Calculated properties

Calculations on Mo on Bi's site in Bi2Mo3O12 [P21/c] (site 4e at 0.09 0.13 0.42) with r²SCAN with HSE06 band edges (remark: further charges may be stable) yield a no. of unpaired electrons for defect charge +3 of 0.00, a no. of unpaired electrons for defect charge +2 of 1, a no. of unpaired electrons for defect charge +1 of 2, a no. of unpaired electrons for defect charge -1 of 2 and a no. of unpaired electrons for defect charge -2 of 1.